Computed values

cubic Cs₂GeI₆ (Fm3̄m), (111) surface plane, 6.5 Å film by PBEsol -> WF 5.55 eV
orthorhombic NaLaSiSe₄ (P2₁2₁2₁) by r2SCAN+rVV10 -> cell volume per atom 28.0 Å³/atom